Ni2IrSb (space group No. 123) / r2SCAN meta-GGA / electronic DOS at the Fermi energy 0.49 per eV per atom
B11 TiAg (space group No. 129) / r2SCAN meta-GGA / electronic DOS at the Fermi energy 0.33 per eV per atom
Sr3NiFe2O9 (space group No. 164) / r²SCAN+U / electronic DOS at the Fermi energy 0.22 per eV per atom
SrPdGa3 (space group I4mm) / r2SCAN meta-GGA / electronic DOS at the Fermi energy 0.38 per eV per atom